Simulation summary

DFT-r2SCAN run on DyBe2Si2 in I4/mmm (remark: 4f moments left out) finished: magnetic moment = 0.00 μB per formula unit
DFT-PBE run on Nb6SnSb in Pm-3 finished: magnetic moment = 0.00 μB per formula unit
r2SCAN+rVV10 run on GdMgAu in P-62m (remark: the magnetic order is undecided) finished: total spin moment = 7.81 μB per formula unit
r2SCAN+rVV10 run on CH3ON5 in Cc finished: magnetic moment = 0.00 μB per formula unit
r2SCAN+rVV10 run on LiSrN in P-6m2 finished: net magnetic moment = 0.00 μB/formula unit
DFT-r2SCAN run on CaBi2O6 in P42/mnm finished: magnetic moment = 0.00 μB/formula unit
r2SCAN+rVV10 run on Co2GeSe in Pmn21 finished: magnetic moment per formula unit = 0.00 μB
DFT-r2SCAN run on Fe2As in P4/nmm finished: net moment m per formula unit = 0.00 μ_B
DFT-r2SCAN run on TiRuAs in Pnma finished: magnetic moment per formula unit = 0.00 μB
DFT-r2SCAN run on CsCl-type SiCo in Pm-3m finished: total spin moment = 0.93 μB per formula unit
r2SCAN+U run on FeOsO4 in P-421m finished: total magnetic moment = 0.00 μB/formula unit
r2SCAN+U run on Ba2FeInO6 in Fm-3m finished: net moment = 3.29 μB/formula unit
revPBE run on L21 Ni2MnIn finished: magnetic moment per formula unit = 4.33 μB
DFT-r2SCAN run on Pt3Al7 in Im-3m finished: net magnetic moment = 0.00 μB per formula unit
PBE+U run on Ag4Cr3AlO8 in C2/m (remark: another spin order may be lower) finished: magnetic moment = 2.99 μB/formula unit
DFT-r2SCAN run on LiMn2Pt2Ga in Pmmm finished: total spin moment = 0.00 μB/formula unit